DFT results

compound & space group & system & functional & remark & result \\
\hline
Ag3TaSSe3 & R3m & -2% biaxial strain in the (11-20) plane & HSE06 hybrid DFT & - & lattice parameter c 10.87 Å; crystallographic density Dx 5.372 g/cm^3; mean distance to the closest neighbouring atom 2.451 Å; shortest Se nearest-neighbour distance 2.455 Å; largest Se–ligand distance in the first coordination shell 2.648 Å; strain perpendicular to the (11-20) plane 1.643 % \\
YCo2Ga5 & Immm & - & r2SCAN meta-GGA & - & unscreened Drude plasma energy 4.12 eV; smallest eigenvalue of the unscreened plasma frequency tensor 3.57 eV; energy of the lowest plasmon mode 14.59 eV; solar energy absorption of an opaque layer 45 %; light transmittance τv of a 10 nm layer 28 %; width of the energy range where the principal components of Re ε differ in sign 0.00 eV \\
FrAu2As & Cmcm & - & HSE06 hybrid DFT & - & calculated energy gap 1.46 eV \\
CuV2O6 & P-1 & - & SevenNet-l3i5 (machine-learned potential) & doubtful: the cell's symmetry or starting geometry may have kept it from a lower structure & V/N 13.5 Å³/atom \\